Computed values

compound; space group; case; method; result
Ba2IrGa2; R-3m; -; r2SCAN+rVV10; "(Vxx − Vyy)/Vzz at the Ba site 0.00; Vzz at the Ga nucleus 9.53 ×10²¹ V/m²; (Vxx − Vyy)/Vzz at the Ga site 0.00"
RhIrPd; P-3m1; -; r²SCAN; "(Vxx − Vyy)/Vzz at the Rh site 0.00; Vzz at the Pd nucleus 1.65 ×10²¹ V/m²; (Vxx − Vyy)/Vzz at the Pd site 0.00; modulus of the palladium nuclear quadrupole coupling e²Qq/h 26.3 MHz; frequency of the uppermost Pd NQR line 7.89 MHz"
HfMnRuRh; F-43m; 99Ru Mössbauer spectrum; r²SCAN; (Vxx − Vyy)/Vzz at the Ru site 0.00
TlHgI; P4/nmm; -; r2SCAN+rVV10; "(Vxx − Vyy)/Vzz at the Tl site 0.00; Vzz at the I nucleus -0.47 ×10²¹ V/m²; (Vxx − Vyy)/Vzz at the I site 0.00; modulus of the iodine nuclear quadrupole coupling e²Qq/h 7.76 MHz; frequency of the uppermost I NQR line 2.33 MHz"
Cu3TiS4; P-43m; -; r²SCAN; "(Vxx − Vyy)/Vzz at the S site 0.00; modulus of the sulfur nuclear quadrupole coupling e²Qq/h 5.54 MHz; frequency of the uppermost S NQR line 2.77 MHz"
HfAu4Zn3; P4/mmm; -; r²SCAN; (Vxx − Vyy)/Vzz at the Hf site 0.00
CsAgOsBr6; P312; -; r2SCAN+rVV10; "(Vxx − Vyy)/Vzz at the Cs site 0.00; (Vxx − Vyy)/Vzz at the Ag site 0.00"
SrCa2; Pmmn; -; r²SCAN; (Vxx − Vyy)/Vzz at the Sr site 0.16